Computed values

formula  symmetry  theory  result
Ga$_{2}$Si$_{2}$O$_{7}$  C2/m  r²SCAN  unit-cell volume 228.6 Å³; number of formula units Z 2
B1 RbF  -  PW91  unit-cell volume (Z = 4) 186.6 Å³
Y$_{3}$Zn$_{2}$CdIn$_{6}$  C2/m  HSE  unit-cell volume 554.4 Å³; number of atoms in the cell 24
NdCu3S3  R-3  HSE  unit-cell volume (hexagonal axes, Z = 6) 784.6 Å³; volume per atom 18.68 Å³